Computed values

## rhombohedral NaNbO3 (R3c)
MACE-MPA-0 (machine-learned potential) results
unit cell volume (hexagonal axes, 30 atoms): 378.1 Å³

## WAg3 (Pm-3m)
DFT-r2SCAN results
unit cell volume: 67.98 Å³
number of atoms in the cell: 4

## SrLa2SbN (P4/mmm)
r2SCAN+rVV10 results
unit cell volume: 131.4 Å³
number of formula units Z: 1

## CaMg2As2O8 (R-3)
DFT-PBEsol results
unit cell volume (hexagonal axes, Z = 3): 453.2 Å³

## MgLaCu2Al (I-4m2)
DFT-PBEsol results
unit cell volume: 192.6 Å³
number of formula units Z: 2
volume per atom: 19.26 Å³

## HfAu2 (I4/mmm)
PET-OMat-S (machine-learned potential) results
unit cell volume (Z = 2): 112.0 Å³
volume per atom: 18.67 Å³

## TiSn2S3Se3 (P3m1)
vdW-DF results
unit cell volume: 234.8 Å³
number of atoms in the cell: 9

## Sb2Pb2O7 (Fd-3m)
SevenNet-0 (machine-learned potential) results
unit cell volume: 1279 Å³
number of atoms in the cell: 88
volume per atom: 14.53 Å³

## Pb2HfTiO6 (I4mm)
DFT (LDA) results
unit cell volume (20 atoms): 255.6 Å³

## Cr3SbO6 (P2/c)
r2SCAN+U results
unit cell volume (40 atoms): 456.8 Å³

## W2MoHfSi5 (Cm)
DFT-r2SCAN results
unit cell volume: 262.6 Å³
number of formula units Z: 2
volume per atom: 14.59 Å³

## Ti2O2N (Pmmn)
DFT-r2SCAN results
unit cell volume (20 atoms): 209.8 Å³

## Pd2SnRuTe6 (P2/m)
r2SCAN+rVV10 results
unit cell volume (Z = 3): 747.6 Å³

## Bi3SbAs2 (P3m1)
DFT-r2SCAN results
unit cell volume (6 atoms): 183.2 Å³

## Ca2LaIr (Pnma)
DFT-r2SCAN results
unit cell volume: 492.1 Å³
number of formula units Z: 4

## Bi2WO6 (C2/m)
DFT-PBEsol results
unit cell volume (36 atoms): 495.4 Å³

## CsKRhF6 (P3m1)
PET-OMat-S (machine-learned potential) results
remark: doubtful: it relaxed to a cell whose proportions differ from the given one's by over 8%
unit cell volume: 171.0 Å³
number of formula units Z: 1
volume per atom: 19.00 Å³

## Cs3MnCl5 (P63/mcm)
r2SCAN+rVV10 results
unit cell volume: 565.0 Å³
number of formula units Z: 2

## ScTa2S6 (P-31m)
r2SCAN+rVV10 results
unit cell volume (Z = 1): 184.7 Å³

## Co3IrGeSi3 (R3)
DFT-HSE06 results
unit cell volume (hexagonal axes): 275.8 Å³
number of formula units Z: 3
volume per atom: 11.49 Å³

## Ba3Ru2IrO9 (R-3m)
DFT-r2SCAN results
unit cell volume (hexagonal axes, Z = 3): 626.9 Å³

## MgGe2Se5 (P-1)
r2SCAN+rVV10 results
unit cell volume (32 atoms): 821.1 Å³

## La2AuZnAg2 (Cm)
DFT-HSE06 results
unit cell volume: 584.5 Å³
number of atoms in the cell: 24

## ZrCuSi (Pnma)
MACE-MPA-0 (machine-learned potential) results
unit cell volume (12 atoms): 186.5 Å³